{"formula": "Al1 Mo1 Nb2", "sg": "Pm-3m, No. 221", "xc": "DFT (LDA)", "remark": "doubtful: it includes the strain energy of another functional's geometry", "energy relative to the Fm-3m ordering [meV per atom]": -59.91}
{"formula": "Mo1 Rh1 Ti2", "sg": "Pm-3m, No. 221", "xc": "vdW-DF-cx", "remark": "doubtful: it includes the strain energy of another functional's geometry", "energy relative to the Fm-3m ordering [meV per atom]": 1.337}